At the DFT (r2SCAN) level, Fe6NiRh in Cmmm shows a magnetization of 2.29 T and a degree of spin polarisation at the Fermi energy of -39 %.
According to DFT (r2SCAN), CrIrBe4 in F-43m has a magnetization of 0.61 T and a degree of spin polarisation at the Fermi energy of 98 %.
According to r2SCAN+rVV10, Tl3U3SnS8 in R-3m has a magnetization of 0.19 T and a degree of spin polarisation at the Fermi energy of 100 %.
At the DFT (r2SCAN) level, CaY2Co4Ga2 in C2/m shows a magnetization of 0.36 T and a degree of spin polarisation at the Fermi energy of 47 %.
At the DFT (r2SCAN) level, Ti6ZnC in R-3 shows a magnetization of 0.13 T and a degree of spin polarisation at the Fermi energy of -14 %.
According to r2SCAN+rVV10, CaEu2Po3 in P-3m1 has a magnetization of 0.75 T and a degree of spin polarisation at the Fermi energy of 100 %.
At the DFT (r2SCAN) level, MnCo4Al3 in Pmmm shows a magnetization of 0.59 T and a degree of spin polarisation at the Fermi energy of 41 %.
At the r2SCAN+rVV10 level, UHSeBr in R3m shows a magnetization of 0.26 T.